DFT results

Within r2SCAN+rVV10, Os2O3Br4 [Pmmm, no. 47] is found to have a unit cell volume of 185.3 Å³, a number of atoms in the cell of 9 and a volume per atom of 20.59 Å³.
Within r2SCAN, Pt3AlMo4 [Amm2, no. 38] is found to have a unit-cell volume (Z = 2) of 242.5 Å³.
GaIn2Cu3O6 [C2/m, no. 12] was studied in PBEsol, where its unit cell volume equals 304.0 Å³ and its number of atoms in the cell equals 24.
HgCd2BeTe4 [Pm, no. 6] was studied in PET-OMAD-S (machine-learned potential), where its unit-cell volume (Z = 1) equals 246.4 Å³ and its volume per atom equals 30.81 Å³.
ZnInGeAs3 [Cm] was studied in r2SCAN+rVV10, where its unit-cell volume equals 289.8 Å³, its number of formula units Z equals 2 and its volume per atom equals 24.15 Å³.
AlB2-type tungsten diboride was studied in WC, where its cell volume V equals 26.15 Å³ and its number of formula units Z equals 1.
Within r2SCAN+U, Mn(VO)2(PO4)2·4H2O [I4/m, no. 87] is found to have a cell volume of 530.8 Å³ and a number of formula units Z of 2.
ordered Hf0.25Ti0.75O2 [P2, no. 3] was studied in PBEsol, where its volume of the unit cell equals 127.7 Å³ and its number of atoms in the cell equals 12.
Within r2SCAN, BaInO2F [P4/mmm] is found to have a conventional cell volume of 76.70 Å³ and a number of atoms in the cell of 5.
CrN (chromium nitride) [P-6m2, no. 187] was studied in AM05, where its cell volume V (Z = 1) equals 15.61 Å³ and its volume per atom equals 7.806 Å³.
Within vdW-DF3-opt2, NiO (nickel(II) oxide) [Fm-3m, no. 225] is found to have a volume of the conventional unit cell of 71.76 Å³ and a number of atoms in the cell of 8.
Within PET-OMat-S (machine-learned potential), Zn5Cd [P-62m, no. 189] is found to have a unit cell volume (Z = 1) of 98.28 Å³ and a volume per atom of 16.38 Å³.